Computed values

r2SCAN run on Mg4ZrN4 in P-1, interstitial silver finished: binding energy of a single interstitial Ag atom = -3.67 eV